NbK₂O₃F (space group I4mm) / r2SCAN / cell volume V 214.6 Å³ / number of formula units Z 2
simple cubic BiBaO₃ / r2SCAN / cell volume (5 atoms) 83.70 Å³
HfScNbB6 (space group P-6m2) / OFR2 / unit cell volume (9 atoms) 86.08 Å³
ScBi₃O₆ (space group R3̄) / r2SCAN / conventional cell volume (hexagonal axes, Z = 6) 962.4 Å³
CsAlTiO4 (space group F-43m) / r2SCAN / cell volume (28 atoms) 554.7 Å³
P8Se3S (space group Cm) / PET-MAD-S 1.6+D3(BJ) (machine-learned potential) / volume of the conventional unit cell 492.3 Å³ / number of atoms in the cell 24
TiPbO₃ (space group Imma) / SevenNet-0 (machine-learned potential) / conventional cell volume (Z = 4) 276.3 Å³
As₂GaN₃ (space group P3m1) / MACE-MPA-0 (machine-learned potential) / volume of the unit cell 203.2 Å³ / number of atoms in the cell 12 / volume per atom 16.93 Å³
Au₂Sb (space group P3̄m1) / r2SCAN / volume of the unit cell 66.09 Å³ / number of atoms in the cell 3
C₁₈H₁₅FN₂O₂ (space group P1̄) / r2SCAN+rVV10 / unit cell volume 713.6 Å³ / number of atoms in the cell 76
MgGeO3 (space group Pna21) / r2SCAN / conventional cell volume (Z = 4) 183.6 Å³
monoclinic MoRb₂O₄ / r2SCAN / unit-cell volume (Z = 4) 566.7 Å³
AlCuSb₂P₂ (space group C2) / PBEsol / cell volume (12 atoms) 249.7 Å³
Al₂₀V₂La (space group Fd3̄m) / r2SCAN / volume of the unit cell 3042 Å³ / number of formula units Z 8
CoMoTa₂ (space group P4/mmm) / r2SCAN / volume of the unit cell (Z = 1) 61.52 Å³
PbGe₈Si₃ (space group P3m1) / MACE-MPA-0 (machine-learned potential) / unit cell volume 287.8 Å³ / number of formula units Z 1
YTiNbO6 (space group Pna21) / r2SCAN+U / cell volume V 421.6 Å³ / number of atoms in the cell 36 / volume per atom 11.71 Å³
AuLu₄Li₃O₈ (space group Pm) / HSE06 / cell volume 200.3 Å³ / number of formula units Z 1
Sc2BiSbTe6 (space group Pm) / rev-vdW-DF2 / unit-cell volume (10 atoms) 314.7 Å³
GaPd₂SrP (space group I4mm) / PBEsol / unit-cell volume (10 atoms) 183.8 Å³ / volume per atom 18.38 Å³
W2S3Se (space group P3m1) / PBE+D3(BJ) / unit-cell volume 107.9 Å³ / number of atoms in the cell 6 / volume per atom 17.99 Å³
GaFeLi₂O₄ (space group I4̄2m) / r2SCAN / cell volume V (Z = 2) 172.0 Å³
EuB₂O₃F₂ (space group Pnc2) / r2SCAN / cell volume V (Z = 2) 155.2 Å³
BaLiCl₃ (space group Imma) / r2SCAN / cell volume 477.2 Å³ / number of atoms in the cell 20 / volume per atom 23.86 Å³
Cu₂BaO₂ (space group I4₁/amd) / r2SCAN+D3(BJ) / unit cell volume 323.8 Å³ / number of atoms in the cell 20 / volume per atom 16.19 Å³
Mg₅Ti₃ (space group Pmmm) / MACE-MPA-0 (machine-learned potential) / unit cell volume 160.3 Å³ / number of atoms in the cell 8 / volume per atom 20.04 Å³
Tc₂CaBaO₆ (space group Cmcm) / r2SCAN / conventional cell volume 499.2 Å³ / number of formula units Z 4
orthorhombic tridymite (SiO2) (space group C2221) / r2SCAN / unit cell volume (24 atoms) 357.2 Å³ / volume per atom 14.88 Å³
VGaO₄ (space group I4₁/a) / PBEsol (remark: doubtful: a label or description may not fit the structure that was computed) / unit-cell volume 288.9 Å³ / number of atoms in the cell 24
GaP (space group P6₃/mmc) / LDA / cell volume 94.16 Å³ / number of atoms in the cell 4
TaTi3Co12 (space group Immm) / EAM (force field) (remark: doubtful: it relaxed to a cell whose proportions differ from the given one's by over 8%) / unit cell volume 402.3 Å³ / number of formula units Z 2 / volume per atom 12.57 Å³
Zn₃STe₂ (space group P3̄m1) / WC / unit cell volume (6 atoms) 124.4 Å³